First-principles data

[DSH] monoclinic SbAlO3 (Cm): onset of strong absorption (10 per μm) = 5.048 eV, reflectance at 589 nm = 12.12 %, refractive index at 589 nm = 2.068, extinction coefficient at 589 nm = 0.000, refractive index at 193 nm = 2.342, extinction coefficient at 193 nm = 0.750
[SCAN] tetragonal Ca2MgSi2Se7 (P-421m): onset of strong absorption (10 per μm) = 3.551 eV, reflectance at 589 nm = 18.40 %, refractive index at 589 nm = 2.502, extinction coefficient at 589 nm = 0.000, refractive index at 193 nm = 2.193, extinction coefficient at 193 nm = 1.723
[HSE06] orthorhombic Au2CdGeS4 (Pmn21): onset of strong absorption (10 per μm) = 3.264 eV, reflectance at 589 nm = 22.53 %, refractive index at 589 nm = 2.807, refractive index at 193 nm = 2.203, extinction coefficient at 193 nm = 1.584
[PBEsol] orthorhombic Mg2WO5 (Cmcm): onset of strong absorption (10 per μm) = 3.575 eV, reflectance at 589 nm = 14.45 %, refractive index at 589 nm = 2.226, extinction coefficient at 589 nm = 0.000, refractive index at 193 nm = 1.376, extinction coefficient at 193 nm = 0.752
[HSE06] monoclinic ordered Hf2Zr0.5Ti0.5N2O3 (Cm), at 2 GPa: onset of strong absorption (10 per μm) = 3.823 eV, reflectance at 589 nm = 16.04 %, refractive index at 589 nm = 2.336, extinction coefficient at 589 nm = 0.000, refractive index at 193 nm = 2.560, extinction coefficient at 193 nm = 1.071
[r²SCAN+D3(BJ)] Kr (Im-3m): onset of strong absorption (10 per μm) = 8.715 eV, reflectance at 589 nm = 3.288 %, refractive index at 589 nm = 1.443, extinction coefficient at 589 nm = 0.000, refractive index at 193 nm = 1.553, extinction coefficient at 193 nm = 0.000 [expt.: Kr (solid, Fm-3m): refractive index = 1.346 (at 546.1 nm, solid at the triple point)]
[r²SCAN0] trigonal Al2B6N5P3 (P3m1), +2% uniaxial strain along [1-100]: onset of strong absorption (10 per μm) = 5.016 eV, reflectance at 589 nm = 17.94 %, refractive index at 589 nm = 2.470, extinction coefficient at 589 nm = 0.000, refractive index at 193 nm = 3.170, extinction coefficient at 193 nm = 0.583
[r2SCAN] monoclinic LaIn2BiSe4 (P2/m), +2.4% biaxial strain in the (010) plane, other dimensions held: onset of strong absorption (10 per μm) = 1.716 eV, reflectance at 589 nm = 43.37 %, refractive index at 589 nm = 4.503, extinction coefficient at 589 nm = 1.234, refractive index at 193 nm = 0.798, extinction coefficient at 193 nm = 1.779
[r²SCAN+D3(BJ)] rhombohedral PtZr2S3Se3 (R3): onset of strong absorption (10 per μm) = 1.436 eV, reflectance at 589 nm = 37.48 %, refractive index at 589 nm = 3.680, extinction coefficient at 589 nm = 1.282, refractive index at 193 nm = 1.741, extinction coefficient at 193 nm = 1.608